Computed values

r²SCAN gives monoclinic Ag₂Y₂Se₃S [Cm] (external pressure of 4 GPa) a lowest zone-centre optic mode frequency (negative when imaginary) of 22.26 cm^-1, an average high-frequency dielectric constant of 7.447 and an orientationally averaged refractive index in the long-wavelength limit of 2.729.

BEEF-vdW predicts that trigonal WAlGaO₆ [P3̄1c] has a lowest zone-centre optic mode frequency (negative when imaginary) of 99.32 cm^-1.

r²SCAN gives M'-TaYO₄ (-1% isotropic strain within the (100) plane) a lowest zone-centre optic mode frequency (negative when imaginary) of 122.8 cm^-1, an average high-frequency dielectric constant of 4.323 and an orientationally averaged refractive index in the long-wavelength limit of 2.079.

r2SCAN+D3(BJ) predicts that Ti3Te2 [I4/mmm] has a lowest zone-centre optic mode frequency (negative when imaginary) of 64.50 cm^-1.

PBEsol gives monoclinic CuRh₂Ir₂ [Cm] (external pressure of 5 GPa) a lowest zone-centre optic mode frequency (negative when imaginary) of 150.0 cm^-1.

r²SCAN gives trigonal Zn₂Mg₄S₃Se₃ [P3m1] (fixed Cd₄Zn₂S₃Se₃ cell) a lowest zone-centre optic mode frequency (negative when imaginary) of 33.63 cm^-1.

PBEsol predicts that monoclinic AlInBP₃ [Cm] has a lowest zone-centre optic mode frequency (negative when imaginary) of 87.57 cm^-1, a mean κ_lat (T = 300 K) of 27.50 W m⁻¹ K⁻¹ and an isotopically pure lattice thermal conductivity κ_pure at 300 K, averaged over x, y and z of 27.66 W m⁻¹ K⁻¹.

r²SCAN gives monoclinic Mg₂Si₂P₃Sb [C2] (fixed Mg₂Si₂P₃As cell) a lowest zone-centre optic mode frequency (negative when imaginary) of 89.70 cm^-1.

r²SCAN gives orthorhombic Al₄InN₅ [Imm2] (-2% isotropic strain within the (001) plane) a lowest zone-centre optic mode frequency (negative when imaginary) of 118.0 cm^-1, a mean κ_lat (T = 300 K) of 91.64 W m⁻¹ K⁻¹ and an isotopically pure lattice thermal conductivity κ_pure at 300 K, averaged over x, y and z of 92.01 W m⁻¹ K⁻¹.

r²SCAN gives tetragonal BiBa₂Na₂Sb [P4̄m2] a lowest zone-centre optic mode frequency (negative when imaginary) of 26.46 cm^-1.

r²SCAN predicts that cubic AuRb₂Br [Fm3̄m] (fixed Cs₂AuBr cell) has a lowest zone-centre optic mode frequency (negative when imaginary) of 42.29 cm^-1.

r²SCAN gives rhombohedral In₅As₂Sb₃ [R3m] a lowest zone-centre optic mode frequency (negative when imaginary) of 27.05 cm^-1.

SevenNet-l3i5 (machine-learned potential) predicts that hexagonal GaAg₂Ti [P6₃/mmc] has a lowest zone-centre optic mode frequency (negative when imaginary) of -43.12 cm^-1.

HSE06 predicts that orthorhombic GaInZn₂Ag₄ [Cmmm] (under uniaxial strain of +1.5% in the [001] direction, other dimensions fixed) has a lowest zone-centre optic mode frequency (negative when imaginary) of 36.13 cm^-1.

r²SCAN predicts that SrCoF6 [R-3m] (+2.25% uniaxial strain along [1-100], other dimensions held) has a lowest zone-centre optic mode frequency (negative when imaginary) of -29.73 cm^-1.

PBEsol predicts that tetragonal Au₄Pt [I4/m] (-1.5% isotropic strain within the (100) plane) has a lowest zone-centre optic mode frequency (negative when imaginary) of 84.06 cm^-1.